formula  symmetry  method  nearest neighbours (Ag–In) [Å]  nearest neighbours (Ca–Ag) [Å]
Ca3Ag4In7  C2/m  DFT-r2SCAN  2.75  3.26